Calculated properties

With r2SCAN, we obtain for tetragonal PtMnZr$_{2}$ (space group P4/mmm) a R(450 nm) of 45 %, a R(550 nm) of 53 %, a R(633 nm) of 62 % and a R(650 nm) of 64 %.
With r2SCAN, we obtain for trigonal Cu$_{4}$NaS$_{4}$ (space group P$\bar{3}$m1) a R(450 nm) of 27 %, a R(550 nm) of 20 %, a R(633 nm) of 13 % and a R(650 nm) of 12 %.
Calculations on Zr3Ir2 (space group P-3m1) with r2SCAN yield a R(450 nm) of 40 %, a R(550 nm) of 48 %, a R(633 nm) of 49 % and a R(650 nm) of 50 %.
With r2SCAN, we obtain for La4MgZn (space group P4/mmm) a R(450 nm) of 63 %, a R(550 nm) of 66 %, a R(633 nm) of 64 % and a R(650 nm) of 63 %.
With r2SCAN, we obtain for Ca2IrPt3Ge4 (space group P-4m2) a R(450 nm) of 46 %, a R(550 nm) of 59 %, a R(633 nm) of 58 % and a R(650 nm) of 59 %.
With r2SCAN, we obtain for hexagonal Au$_{3}$Mg$_{2}$Y$_{3}$ (space group P6$_{3}$/mcm) a R(450 nm) of 48 %, a R(550 nm) of 61 %, a R(633 nm) of 64 % and a R(650 nm) of 64 %.
Calculations on cubic Rh$_{3}$HoB (space group Pm$\bar{3}$m) with r2SCAN yield a R(450 nm) of 63 %, a R(550 nm) of 53 %, a R(633 nm) of 54 % and a R(650 nm) of 54 %.
Calculations on NbNiAl (space group I4mm) with r2SCAN yield a R(450 nm) of 53 %, a R(550 nm) of 50 %, a R(633 nm) of 50 % and a R(650 nm) of 50 %.